Formula  Symmetry  System  Method  Remark  Result
BaPd4SnP2  P4/mmm, #123  neutral phosphorus antisite on the tin site, simulation box of 32 atoms  DFT (PBEsol)  -  density of states within about 0.4 eV of the Fermi level 0.573 states/eV per atom
rock-salt TiC  Fm-3m, #225  gadolinium replacing titanium, 1-in-16 replacement  DFT (PBEsol)  -  density of states within about 0.4 eV of the Fermi level 0.177 states/eV per atom; spin polarisation near the Fermi level 0.80 %; net spin moment of the cell 6.814 μB; largest spin moment on one atom 6.712 μB
Ni2Ge  P63/mmc  Cr substituting for Ge, 8.33% Cr  HSE06 hybrid DFT  doubtful: the cell isn't fully relaxed  density of states within about 0.4 eV of the Fermi level 0.311 states/eV per atom; spin polarisation near the Fermi level -5.52 %; net spin moment of the cell 12.2 μB; largest spin moment on one atom 3.567 μB
MgYScAl  F-43m, #216  -  HSE06 hybrid DFT  -  density of states within about 0.4 eV of the Fermi level 0.479 states/eV per atom
Fe4MnCoPt4Ni2  P4mm, #99  superlattice, 2/2 stacking  DFT (PBEsol)  -  density of states within about 0.4 eV of the Fermi level 0.979 states/eV per atom; spin polarisation near the Fermi level -39.30 %; largest spin moment on one atom 3.321 μB
Zr3Ta3Ir2  R32, #155  -  MS2  -  density of states within about 0.4 eV of the Fermi level 0.809 states/eV per atom
NiPdZn10  Imm2, #44  +2.25% uniaxial deformation along [010]  HSE06 hybrid DFT  -  density of states within about 0.4 eV of the Fermi level 0.241 states/eV per atom; energy relative to the unstrained cell 2.766 meV/atom; uniaxial stress, positive in tension 2.984 GPa
FePt4  C2/m, #12  -  rVV10+SOC  -  density of states within about 0.4 eV of the Fermi level 1.081 states/eV per atom; largest spin moment on one atom 2.814 μB; largest orbital moment on one atom, in size 0.048 μB
Ba2IrAgN  P4/mmm, #123  neutral nitrogen vacancy, simulation box of 30 atoms  optB88-vdW  -  density of states within about 0.4 eV of the Fermi level 0.465 states/eV per atom
Sr2HfBiO6  P21/c, #14  -  r2SCAN meta-GGA  -  density of states within about 0.4 eV of the Fermi level 0.213 states/eV per atom
MgZrCoRh  P-42m, #111  at the lattice parameters of MgZrRuRh  r2SCAN+rVV10  -  density of states within about 0.4 eV of the Fermi level 0.410 states/eV per atom
ZrZn3  Pm-3m, #221  neutral zinc antisite on the zirconium site, simulation box of 32 atoms  HSE06 hybrid DFT  -  density of states within about 0.4 eV of the Fermi level 0.499 states/eV per atom